Simulation summary

## BaBi2HfO6 (R32)
MACE-MPA-0 (machine-learned potential) results
cell volume V (hexagonal axes, Z = 3): 515.3 Å³
volume per atom: 17.18 Å³

## CdGa2SiAs4 (I-42m)
HSE06 results
unit cell volume (16 atoms): 375.8 Å³

## chalcopyrite CdSiAs2 (I-42d)
optB88-vdW results
volume of the unit cell: 392.6 Å³
number of atoms in the cell: 16

## CsInNb2O7 (P4/mmm)
PBEsol results
unit cell volume (Z = 1): 165.9 Å³

## Ti2Co2Cu (Immm)
r2SCAN+rVV10 results
unit-cell volume: 129.9 Å³
number of atoms in the cell: 10

## ordered Rb0.5Na0.5PbAs (P3m1)
r²SCAN results
cell volume (6 atoms): 192.2 Å³

## SnGeSi6 (P-42m)
MACE-MPA-0 (machine-learned potential) results
cell volume V: 180.4 Å³
number of formula units Z: 1

## Pb4SnSe4Te (R-3m)
r²SCAN results
volume of the unit cell (hexagonal axes, 30 atoms): 901.9 Å³

## Al4PAs2Sb (Cm)
GFN1-xTB (tight binding) results
conventional cell volume (16 atoms): 357.1 Å³

## GdI3O9 (P2_1/c)
PBEsol results
unit-cell volume: 751.3 Å³
number of atoms in the cell: 52
volume per atom: 14.45 Å³

## La2Ni12P7 (P-6)
r²SCAN results
cell volume V: 269.2 Å³
number of atoms in the cell: 21

## Ti2ReIr (P4/mmm)
r²SCAN results
conventional cell volume (4 atoms): 59.28 Å³

## CdUF6 (Fm-3m)
r2SCAN+U results
unit cell volume (32 atoms): 685.1 Å³

## Zn4SnSSe4 (R3m)
PBEsol results
unit cell volume (hexagonal axes): 575.4 Å³
number of formula units Z: 3

## NbPt2 (I4/mmm)
LDA results
conventional cell volume (6 atoms): 94.98 Å³
volume per atom: 15.83 Å³

## LiZnSbO4 (I-4)
r²SCAN results
cell volume (Z = 2): 193.1 Å³